Calculated properties

r2SCAN run on CaPdGa2 intermetallic [Cmcm] finished: energy of formation = -0.7 eV/atom